{"compound": "MgZnGa2", "space_group": "P4/mmm", "system": "(221) surface", "method": "DFT (r2SCAN)", "work function [eV]": 3.90}
{"compound": "SrNb₂V₂O₁₁", "space_group": "Cm", "method": "DFT (r2SCAN)", "ΔE_hull [meV/atom]": 0.0, "cohesive energy per atom [eV per atom]": 6.32, "volumetric mass density [g/cm³]": 3.86}
{"compound": "Ti₉NbZn₂", "space_group": "P4/mmm", "method": "DFT (r2SCAN)", "DOS(EF) [per eV per atom]": 1.10}
{"compound": "Sn2V2SSe7", "space_group": "P3m1", "method": "HSE06+D3(BJ)", "calculated VBM–CBM gap [eV]": 0.00}
{"compound": "Ti₅Si₄(001) [P4₁2₁2] grown on BaHCl(001) [P4/nmm]", "method": "r²SCAN+rVV10", "d_min (film–substrate) [Å]": 2.40, "interface dipole potential [eV]": 0.72}
{"compound": "BaFeCuGa₅", "space_group": "C2/m", "method": "hybrid DFT (HSE06)", "average DOS within approximately ±0.4 eV of the Fermi level [states/eV per atom]": 0.296, "spin polarization near EF [%]": -7.03, "maximum local spin moment [μB]": 2.828}
{"compound": "Zn₄P₆N₁₂S", "space_group": "I-43m", "system": "vacancy on the Zn sublattice (V_Zn)", "method": "r²SCAN with HSE06 band edges", "number of unpaired electrons (q = -1)": 1, "number of unpaired electrons (q = -2)": 0.00}
{"compound": "Sr₂MnCrO₆", "space_group": "Fm-3m", "method": "r²SCAN+U", "bare plasma frequency ωpl [eV]": 1.18, "√⟨v_F²⟩ [×10⁵ m/s]": 1.73, "resistivity–mean free path product (ρλ) [×10⁻¹⁶ Ω m²]": 65.7, "spin polarisation of the current [%]": -100}
{"compound": "HfTeSe", "space_group": "P2₁/m", "method": "r²SCAN+rVV10", "real part of the relative permittivity at 633 nm": 5.4, "ε″(633 nm)": 21}
{"compound": "Ba₃Ca₂Bi₃", "space_group": "P6₃/mcm", "method": "r²SCAN+rVV10", "magnetic moment per atom [μB/atom]": 0.12}
{"compound": "NiGaO3", "space_group": "P-1", "method": "r²SCAN+U", "ΔE_hull [meV/atom]": 113, "volumetric mass density [g/cm³]": 6.21}
{"compound": "Cd₂P₃I", "space_group": "C2/c", "system": "T = 300 K", "method": "DFT (r2SCAN)", "lattice thermal conductivity κL [W/m·K]": 2.4, "κL (isotopically pure) [W/m·K]": 2.4, "κL at 100 nm grain size [W/m·K]": 1.5, "thermal diffusivity of the lattice [mm²/s]": 1.6, "CV/V [MJ/(m³ K)]": 1.55, "heat-capacity-weighted mean anharmonic linewidth relative to frequency (%)": 1.8}